First-principles data

We ran DFT (r2SCAN) on a (101)-oriented OsZn15Sn16As24N8 surface (space group P1) (remark: may be polar) and found that its surface energy is 0.63 J/m².
We ran DFT (r2SCAN) on a (112)-oriented Fe4Co surface (space group I4/mmm) and found that its surface energy is 2.81 J/m².
When a (0001)-oriented YMgAl surface (space group P63/mmc) is calculated with DFT-PBEsol, the surface energy is 1.14 J/m².
When the (-121) surface of Cu3Be4Al5O16 (space group P-1) is calculated with r²SCAN+U, the surface energy is 1.64 J/m².